## cubic CaLaPdZn (space group F-43m, No. 216)
r2SCAN results
dip position in the reflection spectrum: 690 nm
reflectivity at the dip: 33 %

## tetragonal Ba3MgZn2 (space group P4/mmm, No. 123)
r2SCAN results
dip position in the reflection spectrum: 670 nm
reflectivity at the dip: 51 %